Simulation summary

Task: estimate the PET-OMat-S (machine-learned potential) result for ordered In1.5Ga0.5NAs in Fmm2.
Answer: unit cell volume (32 atoms) 664.3 Å³

Q: What does HSE06 hybrid DFT give for Sr2NbN3 in C2/c?
A: The unit cell volume (48 atoms) is 847.1 Å³.

Q: What does PET-OMat-S (machine-learned potential) give for V3C in Cmcm?
A: The conventional cell volume (Z = 4) is 174.6 Å³.

Q: What does r2SCAN meta-GGA give for Sc4TiN5 in I4/mmm?
A: The unit cell volume (20 atoms) is 218.8 Å³.

Task: estimate the r2SCAN+D4 result for ordered Ga0.25Al0.75Sb0.25As0.75 in Pmm2.
Answer: unit-cell volume (8 atoms) 192.6 Å³ and volume per atom 24.08 Å³

Q: What does r2SCAN+rVV10 give for Sr2CdBiAs in Cmc2_1?
A: The unit-cell volume (20 atoms) is 623.2 Å³.

Task: estimate the r2SCAN+D3(BJ) result for Mg2La2Sb2N in I4/mmm.
Answer: volume of the conventional unit cell (14 atoms) 331.7 Å³ and volume per atom 23.69 Å³

Task: estimate the DFT (PBEsol) result for Sc4IrCu2In in C2/m.
Answer: unit cell volume 284.5 Å³, number of atoms in the cell 16 and volume per atom 17.78 Å³